DFT results

amorphous Hf59Zr35Ba6 oxide by r2SCAN+rVV10 (remark: a learned potential made the glass) => vibrational specific heat (harmonic, T = 500 K) 0.373 J g⁻¹ K⁻¹, vibrational specific heat (harmonic, T = 600 K) 0.385 J g⁻¹ K⁻¹
Ca₂Cu₂Sn₃ in C2/m by r2SCAN meta-GGA => principal component of the electric field gradient at the calcium site 1.14 ×10²¹ V/m², EFG asymmetry parameter η at the Ca site 0.56, Ca NQCC (absolute value) 1.13 MHz, highest-frequency Ca NQR line 0.234 MHz, principal component of the electric field gradient at the copper site 1.09 ×10²¹ V/m², EFG asymmetry parameter η at the Cu site 0.12